Simulation summary

compound & space group & theory & result \\
\hline
LaCoPd2Ga4 & R-3m, rhombohedral & DFT-r2SCAN & energy above hull (E_hull) 92 meV atom⁻¹; cohesive energy of the solid 4.11 eV atom⁻¹; electronic DOS g(EF) 0.41 per eV per atom; γ_band 7.68 mJ/(mol K²); ρ 8.22 g/cm3 \\
ordered Hf0.9375Zr0.0625 & P-6m2, hexagonal & DFT-r2SCAN & energy above hull (E_hull) 4 meV atom⁻¹; cohesive energy of the solid 6.32 eV atom⁻¹; electronic DOS g(EF) 0.62 per eV per atom; γ_band 1.46 mJ/(mol K²); ρ 12.81 g/cm3; formation energy with SOC 0.001 eV atom⁻¹ \\